## zinc-blende gallium(III) arsenide in F-43m, no. 216
DFT-PBEsol results
unit cell volume (Z = 4): 181.4 Å³
volume per atom: 22.68 Å³

## brucite-type H2FeO2
rev-vdW-DF2 results
volume of the unit cell: 40.11 Å³
number of atoms in the cell: 5
volume per atom: 8.023 Å³

## Na2CdSe2 in P212121
r²SCAN+rVV10 results
unit cell volume: 515.4 Å³
number of atoms in the cell: 20

## fcc ruthenium monohydride
DFT-r2SCAN results
volume of the conventional unit cell: 62.56 Å³
number of atoms in the cell: 8

## Li2Mn2GaTe5 in P1, no. 1
DFT-r2SCAN results
cell volume: 305.2 Å³
number of formula units Z: 1
volume per atom: 30.52 Å³

## BaSr3Ga8(SeO3)16 in P1
DFT-HSE06 results
volume of the unit cell: 1073 Å³
number of formula units Z: 1

## Y4BiTe2S in Imma, no. 74
SevenNet-0 (machine-learned potential) results
volume of the conventional unit cell (32 atoms): 899.0 Å³
volume per atom: 28.09 Å³

## Sn4C2AsSe in P-6m2, no. 187
DFT (LDA) results
unit cell volume (8 atoms): 148.8 Å³

## VO (vanadium(II) oxide) in R-3m, no. 166
DFT-r2SCAN results
conventional cell volume (hexagonal axes): 52.22 Å³
number of formula units Z: 3

## Li6CoAs2 in P-62m, no. 189
DFT-PBEsol results
cell volume: 129.1 Å³
number of formula units Z: 1

## AgBa2ReO6 in Fm-3m, no. 225
vdW-DF3-opt2 results
unit-cell volume: 602.3 Å³
number of atoms in the cell: 40
volume per atom: 15.06 Å³

## AgTaCl7 in P-1, no. 2
r²SCAN+rVV10 results
unit cell volume (18 atoms): 472.5 Å³
volume per atom: 26.25 Å³

## Cs3Np3ZrS8 in R-3m, no. 166
r²SCAN+rVV10 results
cell volume V (hexagonal axes, 45 atoms): 1390 Å³

## LiBH4 (lithium tetrahydroborate) in Pnma, no. 62
optB88-vdW results
unit cell volume (Z = 4): 200.6 Å³

## Hf2Mo4Ga3C3 in C2/c, no. 15
DFT-r2SCAN results
unit cell volume (Z = 4): 671.5 Å³

## HfIrRh2 in P4/mmm
DFT-r2SCAN results
volume of the unit cell: 60.45 Å³
number of atoms in the cell: 4